Simulation summary

At the GGA-PBEsol level, Zr2TaC3 (P-3m1) shows a volume of the unit cell of 72.31 Å³ and a number of formula units Z of 1.